First-principles data

Within r2SCAN+SOC, V5Pb [Cmmm] is found to have a volume of the unit cell of 177.6 Å³ and a number of atoms in the cell of 12.
CaPd3 [Pm-3m] was studied in r2SCAN, where its volume of the unit cell (Z = 1) equals 68.28 Å³.
Within SevenNet-l3i5+D3(BJ) (machine-learned potential), SSe3W2 [#10] is found to have a volume of the unit cell of 231.1 Å³ and a number of atoms in the cell of 12.
Within PET-OMat-S (machine-learned potential), GeInMn2 [#107] is found to have a volume of the unit cell of 123.5 Å³ and a number of formula units Z of 2.
Within rVV10, MoS7SeSn3 [#156] is found to have a volume of the unit cell (Z = 1) of 272.4 Å³ and a volume per atom of 22.70 Å³.
MoSn2 [#180] was studied in r2SCAN, where its volume of the unit cell equals 175.1 Å³ and its number of formula units Z equals 3.
Within HSE06+D3, Bi8S3Te9 [#6] is found to have a volume of the unit cell (20 atoms) of 665.7 Å³.
P4S12V3 [#5] was studied in r2SCAN+rVV10, where its volume of the unit cell equals 766.1 Å³ and its number of formula units Z equals 2.
Within r2SCAN+rVV10, Bi2GeTe4 [#166] is found to have a volume of the unit cell (hexagonal axes) of 686.0 Å³, a number of formula units Z of 3 and a volume per atom of 32.67 Å³.
Within CHGNet 0.3.0 (machine-learned potential), Ti [Fm-3m] is found to have a volume of the unit cell of 69.75 Å³ and a number of atoms in the cell of 4.
GeSe2Sn [#160] was studied in HSE06+D3, where its volume of the unit cell (hexagonal axes) equals 295.9 Å³, its number of formula units Z equals 3 and its volume per atom equals 24.66 Å³.
Within PBEsol, Pb4SSe3 [#123] is found to have a volume of the unit cell of 220.9 Å³, a number of formula units Z of 1 and a volume per atom of 27.62 Å³.
Within r2SCAN+rVV10, In2GaBi [P21/m] is found to have a volume of the unit cell (8 atoms) of 206.6 Å³.
C5H5ClIAs [#11] was studied in r2SCAN+D3(BJ)-ATM, where its volume of the unit cell (Z = 2) equals 438.6 Å³ and its volume per atom equals 16.87 Å³.
AgPdY2 [#225] was studied in WC, where its volume of the unit cell equals 349.2 Å³, its number of formula units Z equals 4 and its volume per atom equals 21.83 Å³.
Within r2SCAN+rVV10, B19 PtTi [#51] is found to have a volume of the unit cell of 61.33 Å³, a number of atoms in the cell of 4 and a volume per atom of 15.33 Å³.
AsCu3KPRb2 [#160] was studied in PET-MAD-S 1.6 (machine-learned potential), where its volume of the unit cell (hexagonal axes, Z = 3) equals 629.2 Å³.
O3TiTl2 [#62] was studied in r2SCAN+U, where its volume of the unit cell equals 449.0 Å³, its number of formula units Z equals 4 and its volume per atom equals 18.71 Å³.
Within LDA, ZrTiS4 [P21/m] is found to have a volume of the unit cell of 213.1 Å³ and a number of atoms in the cell of 12.
Within r2SCAN, TaWNi6 [Pmm2] is found to have a volume of the unit cell of 94.16 Å³ and a number of atoms in the cell of 8.
vanadium(V) oxide [#12] was studied in r2SCAN, where its volume of the unit cell (Z = 2) equals 192.5 Å³.
Within PBEsol, Co2CuTi3 [#164] is found to have a volume of the unit cell of 78.48 Å³, a number of formula units Z of 1 and a volume per atom of 13.08 Å³.
Ga6P2BiSb3 [P3m1] was studied in r2SCAN, where its volume of the unit cell equals 316.5 Å³, its number of formula units Z equals 1 and its volume per atom equals 26.38 Å³.
Ta3Mn8Al [P1] was studied in r2SCAN, where its volume of the unit cell (12 atoms) equals 165.0 Å³.